Computed values

Q: What does r2SCAN+U give for K2PuBr4Cl2 [#12]?
A: The convex hull distance ΔE_hull is 20 meV per atom and the ρ_calc is 3.86 g/cm³.

Task: estimate the r²SCAN result for Ba3SrBiO6 [#148] (at 300 K).
Answer: cubic anharmonicity of the forces at classical thermal amplitudes as a percentage of the harmonic term 17, four-phonon scattering as a percentage of all scattering of heat-carrying phonons 20 and coherence contribution to lattice thermal conductivity in percent 40

Q: What does HSE06 + spin-orbit coupling give for holes in BeAs2 [C2/c]?
A: The 300 K Seebeck coefficient when doped to 1e+18 carriers per cubic centimeter is 350 μV/K, the 300 K Seebeck coefficient when doped to 1e+19 carriers per cubic centimeter is 182 μV/K, the 300 K Seebeck coefficient when doped to 1e+20 carriers per cubic centimeter is 84 μV/K and the 300 K Seebeck coefficient when doped to 1e+21 carriers per cubic centimeter is 35 μV/K.

Q: What does r²SCAN give for LaBiO2S [#156] (remark: signs depend on the cell's orientation)?
A: The electronic contribution to the Pockels coefficient r51 is -1.61 pm/V, the electronic contribution to the Pockels coefficient r13 is -1.62 pm/V, the electronic contribution to the Pockels coefficient r33 is -0.18 pm/V and the electronic contribution to the Pockels coefficient r22 is -1.33 pm/V.

Task: estimate the r2SCAN+rVV10 result for Ge8Te7Se [#160].
Answer: K_0 37 GPa

Task: estimate the r²SCAN result for NbRhP [#62].
Answer: real dielectric function ε_1(633 nm) 8.4 and absorptive part ε_2 of the complex permittivity for 633 nm light 26

Q: What does r2SCAN+U give for K2NiRh2O6 [#12]?
A: The average net Bader charge per K atom is 0.85 e, the average net Bader charge per Ni atom is 1.33 e, the average net Bader charge per Rh atom is 1.55 e and the average net Bader charge per O atom is -1.02 e.

Task: estimate the r2SCAN + spin-orbit coupling result for holes in kesterite Cu2ZnGeS4 [I-4] (remark: The undoped crystal's own electrons and holes change the coefficient by 10 μV/K or more up to 10¹⁸ per cm³ at 900 K, and the second set's often at heavier doping and lower temperature too. Those values hang on the gap, and on giving electrons and holes the same relaxation time. r2SCAN usually makes a gap too narrow. HSE06 gives these bands a gap of 1.91 eV).
Answer: (S²σ/τ)_max at room temperature 17 ×10¹⁰ W/(m K² s), (S²σ/τ)_max at T = 600 K 46 ×10¹⁰ W/(m K² s) and (S²σ/τ)_max at T = 900 K 68 ×10¹⁰ W/(m K² s)